GFN1-xTB (tight binding) run on InP, biaxially strained by +2% in the (110) plane, cell otherwise fixed finished: energy relative to the unstrained cell = 9.797 meV/atom, mean in-plane stress, positive in tension = 2.815 GPa
DFT-r2SCAN run on α-Mg2C3, biaxial ε∥ = -2.4%, (001) plane finished: energy relative to the unstrained cell = 9.215 meV/atom, mean in-plane stress, positive in tension = -4.869 GPa
OFR2 run on In6P3AsSb2 (P3m1, trigonal), -1% [0001] uniaxial strain finished: energy relative to the unstrained cell = 0.614 meV/atom, uniaxial stress, positive in tension = -0.917 GPa
PET-MAD-S 1.6+D3(BJ) (machine-learned potential) run on TaNaI6 (C2/m, monoclinic), biaxial ε∥ = +2%, (010) plane finished: energy relative to the unstrained cell = 2.922 meV/atom, mean in-plane stress, positive in tension = 0.583 GPa
MACE-MPA-0 (machine-learned potential) run on BaSr3O3 (Imm2), +1% biaxial strain in the (001) plane finished: energy relative to the unstrained cell = 0.586 meV/atom, mean in-plane stress, positive in tension = 0.316 GPa
EAM (force field) run on Cu9Pd2Pt (P4/mmm, tetragonal), ε = -3% along [100], all other strain components zero finished: energy relative to the unstrained cell = 5.611 meV/atom, uniaxial stress, positive in tension = -5.133 GPa
PET-OMat-S (machine-learned potential) run on ordered Hf0.5Ti0.5Au (C2/m, monoclinic), +2.4% [100] uniaxial strain finished: energy relative to the unstrained cell = 4.005 meV/atom, uniaxial stress, positive in tension = 2.965 GPa
EAM (force field) run on Cu2Al3 (P-3m1), +1.6% biaxial strain in the (10-10) plane finished: energy relative to the unstrained cell = 1.371 meV/atom, mean in-plane stress, positive in tension = 0.894 GPa
DFT-PBEsol run on CdMgS2 (Pmn21), +2.4% uniaxial strain along [001] finished: energy relative to the unstrained cell = 1.231 meV/atom, uniaxial stress, positive in tension = 0.728 GPa
SevenNet-l3i5 (machine-learned potential) run on GaNi2Co (P4/mmm, tetragonal), biaxial ε∥ = -3%, (001) plane finished: energy relative to the unstrained cell = 13.74 meV/atom, mean in-plane stress, positive in tension = -6.900 GPa
DFT-PBEsol run on α-cristobalite SiO2 (P41212), +2% biaxial strain in the (110) plane, other dimensions held finished: energy relative to the unstrained cell = 1.507 meV/atom, mean in-plane stress, positive in tension = 0.801 GPa
PET-MAD-S 1.6 (machine-learned potential) run on CdP2 (Pna2_1, orthorhombic), biaxial ε∥ = +1%, (100) plane finished: energy relative to the unstrained cell = 1.322 meV/atom, mean in-plane stress, positive in tension = 0.874 GPa